First-principles data

Within r²SCAN+SOC, LaMg3Bi3 (R-3) (remark: The undoped crystal's own electrons and holes change the coefficient by 10 μV/K or more up to 10¹⁸ per cm³ at 600 K and up to 10¹⁹ at 900 K, and the second set's often at heavier doping and lower temperature too. Those values hang on the gap, and on giving electrons and holes the same relaxation time. r2SCAN usually makes a gap too narrow. HSE06 gives these bands a gap of 0.48 eV) is found to have a σ$_{aa}$/τ at zero doping and T = 300 K of 0.00015 ×10¹⁸ per Ω m s, a σ$_{aa}$/τ at zero doping and T = 600 K of 0.073 ×10¹⁸ per Ω m s, a σ$_{aa}$/τ at zero doping and T = 900 K of 0.67 ×10¹⁸ per Ω m s, an undoped conductivity σ along lattice vector c divided by scattering time τ at room temperature of 0.00013 ×10¹⁸ per Ω m s, an undoped conductivity σ along lattice vector c divided by scattering time τ at 600 K of 0.060 ×10¹⁸ per Ω m s and an undoped conductivity σ along lattice vector c divided by scattering time τ at 900 K of 0.55 ×10¹⁸ per Ω m s.